Calculated properties

| Compound | Symmetry | Method | Optical permittivity ε_opt | n | sub-bandgap reflectance | Electronic part of the polarisability (αel) [Å³ per formula unit] |
|---|---|---|---|---|---|---|
| Rb2PuCl5 | Pnma | r²SCAN+rVV10 and PBEsol+U | 3.12 | 1.77 | 0.077 | 22.9 |